Computed values

According to r2SCAN+rVV10, trigonal Y2ThO4ClF (space group P-3m1) has a unit cell volume of 283.5 Å³, a number of formula units Z of 2 and a volume per atom of 15.75 Å³.
At the r²SCAN level, Fe5Si (space group P-3m1) shows a unit cell volume (6 atoms) of 68.76 Å³ and a volume per atom of 11.46 Å³.
According to HSE06, TaRh (space group Pmma) has a unit cell volume (12 atoms) of 186.4 Å³ and a volume per atom of 15.54 Å³.
According to PBEsol, tetragonal Sr4Ir4AlSnSi2 (space group I4mm) has a unit cell volume (Z = 2) of 554.6 Å³ and a volume per atom of 23.11 Å³.
At the PET-OMat-S (machine-learned potential) level, CoNiSi2 (space group Pmn21) shows a unit cell volume of 95.43 Å³, a number of atoms in the cell of 8 and a volume per atom of 11.93 Å³.
According to PBE+U, hexagonal Y2LuMn3O9 (space group P63cm) has a unit cell volume of 378.0 Å³ and a number of atoms in the cell of 30.
At the HSE06 level, orthorhombic PtAl (space group Pnma) shows a unit cell volume of 121.2 Å³ and a number of atoms in the cell of 8.
According to r²SCAN, galena (PbS) (space group Fm-3m) has a unit cell volume (Z = 4) of 213.3 Å³.